Computed values

BiAgBaTe<sub>3</sub> in No. 11; r2SCAN+rVV10; energy above hull: 4 meV/atom; cohesive energy: 3.42 eV/atom; density: 6.78 g/cm³; formation energy with spin-orbit coupling: -0.797 eV/atom
La<sub>2</sub>CaI<sub>6</sub> in No. 12; r2SCAN+rVV10; energy above hull: 28 meV/atom; cohesive energy: 3.85 eV/atom; density: 4.87 g/cm³; formation energy with spin-orbit coupling: -1.675 eV/atom
BiNaCs<sub>2</sub>Cl<sub>6</sub> in No. 148; r2SCAN+rVV10; energy above hull: 0.0 meV/atom; cohesive energy: 3.25 eV/atom; density: 3.78 g/cm³; formation energy with spin-orbit coupling: -1.894 eV/atom
CsYMgSe3 in Cmcm; r2SCAN+rVV10; energy above hull: 12 meV/atom; cohesive energy: 4.35 eV/atom; density: 4.32 g/cm³
C<sub>14</sub>H<sub>14</sub>N<sub>8</sub>S<sub>4</sub> in No. 14; r2SCAN+rVV10; energy above hull: 209 meV/atom; cohesive energy: 4.77 eV/atom; density: 1.61 g/cm³
CuBiKBr<sub>5</sub> in No. 15; r2SCAN+rVV10; energy above hull: 42 meV/atom; cohesive energy: 2.85 eV/atom; density: 4.54 g/cm³; formation energy with spin-orbit coupling: -0.932 eV/atom
SbSBr in No. 62; r2SCAN+rVV10; energy above hull: 0.0 meV/atom; cohesive energy: 2.97 eV/atom; density: 4.83 g/cm³; formation energy with spin-orbit coupling: -0.507 eV/atom; vs experiment: density = 4.94 g/cm³ (298 K, X-ray)
Y5W2O12 in C2/m; r2SCAN+U; energy above hull: 26 meV/atom; density: 6.63 g/cm³